Simulation summary

cubic ScAlF6 (space group No. 225); r2SCAN; elastic stiffness C11 288 GPa; elastic stiffness C12 28.7 GPa; elastic stiffness C44 30.7 GPa
monoclinic PtAsS4 (space group No. 12); r2SCAN+rVV10; elastic stiffness C44 51.0 GPa; elastic stiffness C55 14.0 GPa; elastic stiffness C66 7.3 GPa; elastic stiffness C15 -2.6 GPa; elastic stiffness C25 -2.7 GPa; elastic stiffness C35 -14.1 GPa
monoclinic Pt2GaGe (space group No. 11); r2SCAN; elastic stiffness C11 279 GPa; elastic stiffness C12 149 GPa; elastic stiffness C13 133 GPa; elastic stiffness C22 176 GPa; elastic stiffness C23 105 GPa; elastic stiffness C33 193 GPa
monoclinic Lu15ScO24 (space group No. 5); r2SCAN; elastic stiffness C11 269 GPa; elastic stiffness C12 121 GPa; elastic stiffness C13 103 GPa; elastic stiffness C22 249 GPa; elastic stiffness C23 122 GPa; elastic stiffness C33 270 GPa
cubic SrSc2O4 (space group No. 227); r2SCAN; elastic stiffness C11 163 GPa; elastic stiffness C12 126 GPa; elastic stiffness C44 66.1 GPa
SrPdAuGa2 (space group P4/nmm); r2SCAN; elastic stiffness C11 120 GPa; elastic stiffness C12 45.8 GPa; elastic stiffness C13 78.5 GPa; elastic stiffness C33 104 GPa; elastic stiffness C44 27.8 GPa; elastic stiffness C66 9.4 GPa
hexagonal Ta4C2AsP (space group No. 187); r2SCAN; elastic stiffness C11 387 GPa; elastic stiffness C12 129 GPa; elastic stiffness C13 183 GPa; elastic stiffness C33 426 GPa; elastic stiffness C44 193 GPa
trigonal Mn2TiS6 (space group No. 164); r2SCAN+rVV10; elastic stiffness C11 152 GPa; elastic stiffness C12 28.6 GPa; elastic stiffness C13 13.1 GPa; elastic stiffness C33 34.3 GPa; elastic stiffness C44 12.1 GPa; elastic stiffness C14 -4.7 GPa
monoclinic CrTiO4 (space group No. 14); r2SCAN+U; elastic stiffness C11 361 GPa; elastic stiffness C12 206 GPa; elastic stiffness C13 160 GPa; elastic stiffness C22 313 GPa; elastic stiffness C23 183 GPa; elastic stiffness C33 422 GPa
RhVSe4 (space group Cm); r2SCAN+rVV10; elastic stiffness C44 39.6 GPa; elastic stiffness C55 16.7 GPa; elastic stiffness C66 28.9 GPa; elastic stiffness C15 -7.0 GPa; elastic stiffness C25 -11.4 GPa; elastic stiffness C35 -31.4 GPa
monoclinic AgScP2O7 (space group No. 5); r2SCAN; elastic stiffness C44 69.3 GPa; elastic stiffness C55 75.4 GPa; elastic stiffness C66 29.5 GPa; elastic stiffness C15 -18.9 GPa; elastic stiffness C25 28.4 GPa; elastic stiffness C35 16.0 GPa
monoclinic Mg2BN2Br (space group No. 15); r2SCAN; elastic stiffness C11 184 GPa; elastic stiffness C12 55.4 GPa; elastic stiffness C13 44.5 GPa; elastic stiffness C22 142 GPa; elastic stiffness C23 52.4 GPa; elastic stiffness C33 82.5 GPa
monoclinic Sr3B6O11F2 (space group No. 4); r2SCAN; elastic stiffness C46 14.4 GPa
trigonal Ba3ScIr2O9 (space group No. 164); r2SCAN; elastic stiffness C11 290 GPa; elastic stiffness C12 115 GPa; elastic stiffness C13 113 GPa; elastic stiffness C33 291 GPa; elastic stiffness C44 87.7 GPa; elastic stiffness C14 1.6 GPa
La2Hf2O7 (space group Cmc21); r2SCAN; elastic stiffness C44 23.1 GPa; elastic stiffness C55 93.4 GPa; elastic stiffness C66 77.8 GPa
orthorhombic Zr6MoRu5 (space group No. 65); r2SCAN; elastic stiffness C11 292 GPa; elastic stiffness C12 165 GPa; elastic stiffness C13 102 GPa; elastic stiffness C22 291 GPa; elastic stiffness C23 104 GPa; elastic stiffness C33 354 GPa
triclinic Cs2Cu2Sb2Se5 (space group No. 2); r2SCAN+rVV10; elastic stiffness C11 43.8 GPa; elastic stiffness C12 12.6 GPa; elastic stiffness C13 14.9 GPa; elastic stiffness C22 30.5 GPa; elastic stiffness C23 14.7 GPa; elastic stiffness C33 53.2 GPa
monoclinic CaGe3Se4 (space group No. 6); r2SCAN; elastic stiffness C46 1.0 GPa
HgSn2Bi2 (space group C2/m); r2SCAN+rVV10; elastic stiffness C46 -1.5 GPa
triclinic C12H14N2O6P2Zn (space group No. 2); r2SCAN+rVV10; elastic stiffness C24 -3.1 GPa; elastic stiffness C25 -1.0 GPa; elastic stiffness C26 -5.5 GPa; elastic stiffness C34 -5.3 GPa; elastic stiffness C35 -0.3 GPa; elastic stiffness C36 2.7 GPa
tetragonal BaAg2O2 (space group No. 141); r2SCAN; elastic stiffness C11 84.7 GPa; elastic stiffness C12 33.8 GPa; elastic stiffness C13 63.8 GPa; elastic stiffness C33 173 GPa; elastic stiffness C44 18.1 GPa; elastic stiffness C66 15.4 GPa
C7H5Cl2O2Re (space group P21/m); r2SCAN+rVV10; elastic stiffness C44 1.9 GPa; elastic stiffness C55 10.6 GPa; elastic stiffness C66 4.9 GPa; elastic stiffness C15 4.2 GPa; elastic stiffness C25 1.0 GPa; elastic stiffness C35 -3.7 GPa
monoclinic SiBCNH3Cl5 (space group No. 11); r2SCAN+rVV10 (remark: elastically unstable); elastic stiffness C44 0.3 GPa; elastic stiffness C55 6.4 GPa; elastic stiffness C66 1.3 GPa; elastic stiffness C15 2.4 GPa; elastic stiffness C25 0.1 GPa; elastic stiffness C35 -1.6 GPa
cubic NiIrZnGa (space group No. 216); r2SCAN; elastic stiffness C11 201 GPa; elastic stiffness C12 201 GPa; elastic stiffness C44 100 GPa
monoclinic CaY4S7 (space group No. 8); r2SCAN; elastic stiffness C11 121 GPa; elastic stiffness C12 43.1 GPa; elastic stiffness C13 54.1 GPa; elastic stiffness C22 158 GPa; elastic stiffness C23 41.2 GPa; elastic stiffness C33 119 GPa
triclinic Ag2CoPdF6 (space group No. 2); r2SCAN+U; elastic stiffness C11 87.9 GPa; elastic stiffness C12 60.8 GPa; elastic stiffness C13 54.2 GPa; elastic stiffness C22 70.6 GPa; elastic stiffness C23 40.2 GPa; elastic stiffness C33 76.0 GPa
monoclinic Mg13Ir (space group No. 12); r2SCAN; elastic stiffness C44 32.9 GPa; elastic stiffness C55 37.7 GPa; elastic stiffness C66 38.9 GPa; elastic stiffness C15 -1.9 GPa; elastic stiffness C25 5.7 GPa; elastic stiffness C35 -3.6 GPa
tetragonal Ca2Ge7O16 (space group No. 117); r2SCAN; elastic stiffness C11 147 GPa; elastic stiffness C12 130 GPa; elastic stiffness C13 83.8 GPa; elastic stiffness C33 232 GPa; elastic stiffness C44 49.8 GPa; elastic stiffness C66 49.2 GPa
triclinic C30H22Cl4CuN8O4 (space group No. 2); r2SCAN+rVV10; elastic stiffness C44 7.7 GPa; elastic stiffness C55 9.0 GPa; elastic stiffness C66 13.3 GPa; elastic stiffness C14 -1.8 GPa; elastic stiffness C15 0.1 GPa; elastic stiffness C16 -2.7 GPa
C12H14N2O (space group P21); r2SCAN+rVV10; elastic stiffness C11 23.3 GPa; elastic stiffness C12 9.5 GPa; elastic stiffness C13 7.9 GPa; elastic stiffness C22 16.3 GPa; elastic stiffness C23 8.7 GPa; elastic stiffness C33 18.6 GPa
Cu3Mn2F12·12H2O (space group P-1); r2SCAN+U; elastic stiffness C24 -3.8 GPa; elastic stiffness C25 3.3 GPa; elastic stiffness C26 -5.2 GPa; elastic stiffness C34 5.4 GPa; elastic stiffness C35 3.0 GPa; elastic stiffness C36 -3.7 GPa
monoclinic CdC5ONH5Cl2 (space group No. 15); r2SCAN+rVV10 (remark: elastically unstable); elastic stiffness C46 -1.6 GPa